First-principles data

Crystal	Symmetry	Method	Remark	Net magnetic moment [μB/formula unit]
orthorhombic Ir2KO4	Pmmn	DFT (r2SCAN)	the magnetic order is undecided	0.53
tetragonal Sn2CaSrO6	P4/mmm	DFT (r2SCAN)	-	0.00
tetragonal Al3GaAu2	I-42d	DFT (r2SCAN)	-	0.00
triclinic TiHgCl3	P-1	r2SCAN+U+rVV10	-	0.00
trigonal Zn7MgO8	P3m1	DFT (r2SCAN)	-	0.00
hexagonal AlTi	P-6m2	SCAN	doubtful; another spin order may be lower	0.58
tetragonal Ir2TbSi2	I4/mmm	DFT (PBEsol)	other calculations of this phase find no net moment	5.94
monoclinic Pt3Rh4Fe2	C2/m	DFT (LDA)	not the ground state	6.15
orthorhombic Al2MnTe4	Amm2	DFT (r2SCAN)	-	0.00
cubic Be2CuPt	Fm-3m	DFT (r2SCAN)	-	0.00
tetragonal ZnVTi2	P4/mmm	DFT (r2SCAN)	-	2.42
hexagonal TaRbTe3	P63/mmc	HSEsol	-	0.00
monoclinic Ta2NiS2O4	Cm	DFT (PBEsol)	another spin order may be lower	0.92
GaWSe3	P3	r2SCAN+rVV10	-	0.00
tetragonal Ga4Co3Fe	P4/mmm	r2SCAN+rVV10	other calculations of this phase find no net moment	3.84
SrLaRu4As4	P4/mmm	DFT (r2SCAN)	-	0.00
4H-NbSe2	P-6m2	r2SCAN+rVV10	-	0.1
CsRh3Bi5	P6/mmm	DFT (r2SCAN)	the magnetic order is undecided	0.49
monoclinic Ag3Fe2NiIr	Cm	DFT (PBEsol)	another spin order may be lower	6.36
trigonal GaInNiF6	P312	r2SCAN+U	-	2.00
cubic CrAlLa6O2	Fm-3m	DFT (PBEsol)	doubtful: two programs disagree under PBEsol; another spin order may be lower	3.90
rhombohedral Pa3LuN4	R-3m	DFT (r2SCAN)	-	0.00
monoclinic Al5W11Ti2	P2/m	DFT (r2SCAN)	-	0.00
trigonal ZnCoOS	P3m1	DFT (PBE)	another spin order may be lower	2.97